When an oxygen–germanium divacancy (V_O–V_Ge) in α-quartz GeO2 is calculated with r2SCAN (remark: the host may rearrange around v_Ge–v_O(-4); v_Ge–v_O(-4) may not be converged; v_Ge–v_O can rearrange into a lower defect), the E(-2/-4) - E_VBM is 4.42 eV. We ran LDA on SbGaO2S (P4mm) and found that its lowest zone-center optical phonon frequency (negative if imaginary) is 83.88 cm^-1. We ran r2SCAN+rVV10 on delafossite PtCoO2 (01-12)/hexagonal Be (0001) and found that its ideal work of separation (W_sep) is 2.67 J/m2, its shortest interatomic distance across the interface is 1.57 Å and its work function difference (PtCoO2 minus Be) is -0.361 eV. When Ti2VB2 (Immm) is calculated with r2SCAN, the ⟨q_Bader⟩(Ti) is 1.31 e, the ⟨q_Bader⟩(V) is 0.39 e and the ⟨q_Bader⟩(B) is -1.50 e. When NaLi3BaB6O12 (R-3) is calculated with r2SCAN, the modulus of the lithium nuclear quadrupole coupling e²Qq/h is 0.220 MHz, the highest Li NQR frequency is 0.112 MHz, the electric field gradient (EFG) V_zz at barium nuclei is 1.96 ×10²¹ V/m², the η of the EFG at Ba is 0.00, the modulus of the barium nuclear quadrupole coupling e²Qq/h is 11.2 MHz and the highest Ba NQR frequency is 5.59 MHz. We ran HISS on YCoIrGe2 (I-4m2) and found that its DOS within ~0.2 eV of E_F is 0.203 states/eV per atom. We ran r2SCAN+SOC on RaPbSe2 (Pmm2) and found that its spin splitting of the valence band is 53 meV, its CB spin splitting is 420 meV and its conduction band spin splitting parameter α_c is 3.4 eV Å. When HfAu3 (Pmmn) is calculated with HSE06+D3, the a-axis length is 4.770 Å, the b-axis lattice constant is 5.923 Å and the lattice parameter c is 4.862 Å. We ran r2SCAN on CaLa2NiPt8 (R-3m) and found that its formation energy per atom is -0.85 eV/atom. When Pb2SeBr2 (R-3m) is calculated with rev-vdW-DF2, the bulk modulus B_0 is 22 GPa. We ran r2SCAN on TaMo3 (Immm) and found that its plasma frequency along the a axis is 7.3 eV, its b-axis plasma energy is 7.5 eV and its plasma frequency ω_p along c is 6.7 eV. When a neutral vacancy on the Se sublattice (V_Se) in BaSe2 (C2/c) (Se-rich) is calculated with r2SCAN+rVV10, the ΔE_f without atomic relaxation is 1.36 eV and the change in total magnetic moment is 0.0 Bohr magnetons. We ran r2SCAN on CsRb2Np3O12 (R-3m) and found that its electric field gradient (EFG) V_zz at cesium nuclei is -1.66 ×10²¹ V/m², its η of the EFG at Cs is 0.00, its modulus of the cesium nuclear quadrupole coupling e²Qq/h is 0.138 MHz, its highest Cs NQR frequency is 0.030 MHz, its electric field gradient (EFG) V_zz at rubidium nuclei is -2.06 ×10²¹ V/m² and its η of the EFG at Rb is 0.00. When Mg11Cu4Zn9 (Cmmm) is calculated with r2SCAN, the density of states at the Fermi energy is 0.29 per eV per atom. When the Zr2Ga3(110) surface (Fdd2) is calculated with r2SCAN, the surface energy γ is 1.77 J/m2. When Bi6TeO12 (R-3) (T/K = 300) is calculated with r2SCAN+rVV10, the frequency below which phonons contribute 50% of κ_L is 38 cm^-1 and the frequency below which phonons contribute 90% of κ_L is 120 cm^-1. We ran r2SCAN+rVV10 on Sr3In2P4 (Pnnm) (T/K = 600) and found that its a-axis phonon thermal conductivity κ_ph is 1.0 W/(m·K), its κ_L,b is 1.1 W/(m·K) and its κ_ph ∥ c is 2.2 W/(m·K). We ran r2SCAN+SOC on holes in the valence band of K2YF5 (Pnma) (remark: The holes are so heavy that they may hop rather than move in bands, which the calculation assumes) and found that its thermoelectric power at 900 K and a carrier density of 1e+18 cm⁻³ is 868 μV/K, its thermoelectric power at 900 K and a carrier density of 1e+19 cm⁻³ is 670 μV/K, its thermoelectric power at 900 K and a carrier density of 1e+20 cm⁻³ is 471 μV/K and its thermoelectric power at 900 K and a carrier density of 1e+21 cm⁻³ is 273 μV/K. When Pt3Te2 (R32) is calculated with r2SCAN, the maximum phonon energy is 23 meV. When Hf2TiS4Se2 (P-3m1) is calculated with vdW-DF2, the Voigt–Reuss–Hill shear modulus is 19.21 GPa, the polycrystalline Young's modulus (Hill) is 48.06 GPa, the single-crystal elastic constant C11 is 114.6 GPa, the single-crystal elastic constant C12 is 25.48 GPa and the single-crystal elastic constant C13 is 9.36 GPa. We ran PBEsol+DMFT on La2Ir3NiP4 (P-4m2) (shear strain of +2.4% between the [110] and [001] directions) (remark: doubtful: the cells may differ in a second way, such as a distortion that only some of them made, so their differences needn't come from the stated change) and found that its quasiparticle mass enhancement factor m*/m_b is 1.088. When the A15 Nb3Sn(100) surface (Pm-3n) (outermost layer Nb2Sn, subsurface Nb) is calculated with r2SCAN, the vacuum work function is 4.18 eV. When MgTiO2 (P-1) is calculated with HSE06, the net spin moment is 0.00 μB per atom. When Ba2PdCu (R3m) is calculated with SevenNet-0 (machine-learned potential), the single-crystal elastic constant C11 is 28.86 GPa, the single-crystal elastic constant C12 is 17.51 GPa, the single-crystal elastic constant C13 is -0.03 GPa, the single-crystal elastic constant C33 is -0.14 GPa and the single-crystal elastic constant C44 is -0.04 GPa.